Simulation summary

r²SCAN gives Al3RhSc3Si2 [P-62m, #189] a resistivity ρ_a at T = 300 K of 40 μΩ-cm and a ρ_c(300 K) of 43 μΩ-cm. r²SCAN gives Rh2ErSi2 [I4/mmm, #139] a resistivity ρ_a at T = 300 K of 25 μΩ-cm and a ρ_c(300 K) of 12 μΩ-cm. GGA-PBEsol predicts that MnFe3Al2 [Cmmm] has a resistivity ρ_a at T = 300 K of 28 μΩ-cm, a b-axis resistivity at 300 K of 36 μΩ-cm and a ρ_c(300 K) of 23 μΩ-cm. r²SCAN predicts that RhScSi2 [Pnma, #62] has a resistivity ρ_a at T = 300 K of 47 μΩ-cm, a b-axis resistivity at 300 K of 22 μΩ-cm and a ρ_c(300 K) of 140 μΩ-cm. r²SCAN gives La3As2Te [P-3m1, #164] a resistivity ρ_a at T = 300 K of 20 μΩ-cm and a ρ_c(300 K) of 52 μΩ-cm. r²SCAN predicts that Sc3As2S [P-3m1, #164] has a resistivity ρ_a at T = 300 K of 19 μΩ-cm and a ρ_c(300 K) of 19 μΩ-cm. GGA-PBEsol predicts that L10 GaMn has a resistivity ρ_a at T = 300 K of 20 μΩ-cm and a ρ_c(300 K) of 19 μΩ-cm. PBEsol with spin–orbit coupling predicts that SnAu [Pnma, #62] has a resistivity ρ_a at T = 300 K of 19 μΩ-cm, a b-axis resistivity at 300 K of 19 μΩ-cm and a ρ_c(300 K) of 16 μΩ-cm. In the lab, SnAu (P63/mmc) shows a resistivity of 11.1 μΩ cm (298 K). In the lab, SnAu (P63/mmc) shows a resistivity of 8 μΩ cm (298 K).